| crystal | symmetry | case | method | result |
|---|---|---|---|---|
| CaZr2TeO8 | Cmmm | at 600 K | r2SCAN | frequency below which heat is carried (50%) 82 cm-1; frequency below which heat is carried (90%) 276 cm-1 |
| CuSbS3 | R-3 | at 600 K | r2SCAN+rVV10 | frequency below which heat is carried (50%) 42 cm-1; frequency below which heat is carried (90%) 105 cm-1 |
| AgCuSc2O4 | P-6m2 | at 300 K | r2SCAN | frequency below which heat is carried (50%) 94 cm-1; frequency below which heat is carried (90%) 262 cm-1 |
| AgSe2O5 | C2/c | at 300 K | r2SCAN+rVV10 | frequency below which heat is carried (50%) 38 cm-1; frequency below which heat is carried (90%) 194 cm-1 |
| Ca2TaWO6 | R3 | at 300 K | r2SCAN+U | frequency below which heat is carried (50%) 60 cm-1; frequency below which heat is carried (90%) 278 cm-1 |
| Nd3Au3Bi4 | I-43d | at 300 K | r2SCAN+rVV10 | frequency below which heat is carried (90%) 57 cm-1 |
| NiMnF6 | R-3 | at 600 K | r2SCAN+U | frequency below which heat is carried (50%) 71 cm-1; frequency below which heat is carried (90%) 175 cm-1 |
| CrGeS3 | P21/m | at 600 K | r2SCAN+rVV10 | frequency below which heat is carried (50%) 71 cm-1; frequency below which heat is carried (90%) 152 cm-1 |